PtPdSi (I-4m2)
functional: MACE-MPA-0 (machine-learned potential)
remark: doubtful
unit-cell volume: 93.80 Å³
number of formula units Z: 2

BaCuZn2Ga (Imm2)
functional: MACE-MPA-0 (machine-learned potential)
unit-cell volume: 219.4 Å³
number of formula units Z: 2

FrRb2TaO4 (I-42m)
functional: DFT (PBEsol)
unit-cell volume (Z = 2): 373.6 Å³

W3VSi4 (Pmmm)
functional: DFT (PBEsol)
unit-cell volume (Z = 1): 110.6 Å³
volume per atom: 13.83 Å³

zinc-blende CdS (F-43m)
functional: PET-MAD-S 1.6 (machine-learned potential)
unit-cell volume: 203.0 Å³
number of formula units Z: 4

SrLiBi (I41md)
functional: hybrid DFT (HSE06)
unit-cell volume (Z = 4): 364.5 Å³
volume per atom: 30.38 Å³

ordered LiMg0.5Zn0.5 (Fm-3m)
functional: DFT (r2SCAN)
unit-cell volume: 266.3 Å³
number of atoms in the cell: 16

GaN (Cmc21)
functional: DFT (r2SCAN)
unit-cell volume: 91.46 Å³
number of atoms in the cell: 8